Calculated properties

The (110) surface of ordered Sr0.8Ca0.2O (I4/m, tetragonal) (thickness t = 11.3 Å) was studied in HISS, where its surface IP equals 4.66 eV.
The (001) surface of O5 S1 Ti1 (C2/c, monoclinic) (O termination above 3 O, from the bulk band edges) was studied in r2SCAN meta-GGA, where its surface IP equals 9.65 eV.
Within HSEsol, the (100) surface of calcium manganese fluoride CaMnF6 (C2/m, monoclinic) (thickness t = 11.7 Å) is found to have a surface IP of 10.55 eV.
The (100) surface of neodymium iron oxide NdFeO3 (Pnma, orthorhombic) (2 O termination above Nd, from the bulk band edges) was studied in HSE06 hybrid DFT (remark: 4f levels left out), where its surface IP equals 6.77 eV.
The (10-10) surface of 8H-SiC (a half layer of Si2C2 termination above Si3C3, from the bulk band edges) was studied in r2SCAN meta-GGA, where its surface IP equals 6.07 eV. Experimentally, SiC (cubic, F-43m) has a surface ionisation energy of 7 eV (photoemission threshold).
The (100) surface of Cd1 Mg2 Se2 Te1 (Cmc21, orthorhombic) (CdTe termination above MgSe, from the bulk band edges) was studied in r2SCAN+rVV10, where its surface IP equals 6.30 eV.
The (041) surface of barium iron tantalum oxide Ba4FeTaO8 (Cmmm, orthorhombic) (BaO termination above a half layer of Fe and 2 O, from the bulk band edges) was studied in r2SCAN+U, where its surface IP equals 3.34 eV.
The (100) surface of F10 Se2 Sr1 (C2/c, monoclinic) (F termination above F and Se, from the bulk band edges) was studied in HSE06 hybrid DFT, where its surface IP equals 9.07 eV.
Within r2SCAN+U, the (1-10) surface of BaMoF6 (P-1) (ending in F over F and F, from the bulk band edges) is found to have a surface IP of 7.09 eV.
Within r2SCAN+U, the (101) surface of H4 Ni3 O5 (Pnma, orthorhombic) is found to have a surface IP of 3.51 eV.
The (100) surface of NiSb2O6 (P42/mnm) (ending in 3 O over NiSb2, from the bulk band edges) was studied in HSE06 hybrid DFT, where its surface IP equals 9.36 eV.
A neutral S vacancy (next to 2 As) in a sheet of AsS2 (30-atom cell) was studied in HSE06 hybrid DFT (remark: doubtful), where its IP equals 6.03 eV.
Within r2SCAN+rVV10, the (01-18) surface of ordered Mg0.5Hg0.5Se (R3m, rhombohedral) (MgHgSe2 termination above MgHgSe2, from the bulk band edges) is found to have a surface IP of 5.86 eV.
The (01-12) surface of scandium indium fluoride ScInF6 (R-3, rhombohedral) (a half layer of F termination above 2 F and ScIn, from the bulk band edges) was studied in HSE06 hybrid DFT, where its surface IP equals 12.31 eV.
The (001) surface of Br1 Dy1 S1 (Pmmn, orthorhombic) (Br termination above Dy, from the bulk band edges) was studied in r2SCAN+rVV10 (remark: 4f levels left out), where its surface IP equals 7.14 eV.
The (110) surface of BaNb2O6 (C2221) (ending in 2 O over Ba, from the bulk band edges) was studied in r2SCAN meta-GGA, where its surface IP equals 6.48 eV.
Within r2SCAN meta-GGA, the (010) surface of scandium indium aluminum nitride ScInAl2N4 (C2/m, monoclinic) (thickness t = 6.1 Å) is found to have a surface IP of 4.38 eV.
The (110) surface of Sb6O7(SO4)2 (Ccc2) (ending in half a plane of O over S (out of OS), O, O (out of OS), O, Sb, half a plane of O and Sb, from the bulk band edges) was studied in HSE06 hybrid DFT, where its surface IP equals 8.94 eV.
The (110) surface of silver zinc aluminum telluride AgZn2AlTe4 (I-42m, tetragonal) (AgAlTe2 termination above Te, from the bulk band edges) was studied in r2SCAN+rVV10, where its surface IP equals 5.32 eV.
The (110) surface of K3 Li1 O7 P2 (C2221, orthorhombic) (O termination above Li and O, from the bulk band edges) was studied in r2SCAN meta-GGA, where its surface IP equals 6.06 eV.
Within HSE06 hybrid DFT, the (010) surface of barium iron nitride BaFeN2 (Cmce, orthorhombic) (Ba termination above 2 N, from the bulk band edges) (remark: The ionisation energy lies outside the usual range, so it may be wrong) is found to have a surface IP of 1.71 eV.
Within r2SCAN meta-GGA, the (001) surface of calcium magnesium sulfide CaMgS2 (Cmcm, orthorhombic) (thickness t = 10.9 Å) is found to have a surface IP of 5.37 eV.
The (100) surface of usovite (Ba2CaMgAl2F14) (F termination above Ba, from the bulk band edges) was studied in HSE06 hybrid DFT, where its surface IP equals 8.99 eV.
Within r2SCAN meta-GGA, a neutral Bi vacancy in a sheet of ZnBi2F12 (30-atom cell) is found to have an IP of 10.01 eV.